First-principles data

At the HSE level, ScHf3N2S2 (P3m1) shows a volume of the conventional unit cell of 113.9 Å³ and a number of formula units Z of 1. According to r²SCAN, monoclinic ScBaF (C2/c) has a unit cell volume of 4327 Å³ and a number of formula units Z of 48. According to r²SCAN, rhombohedral CuNi2Co2 (R3m) has a cell volume (hexagonal axes) of 162.0 Å³ and a number of formula units Z of 3. At the MACE-MPA-0 (machine-learned potential) level, hexagonal Cu3Co2W3 (P-62m) shows a conventional cell volume (Z = 1) of 106.8 Å³ and a volume per atom of 13.35 Å³.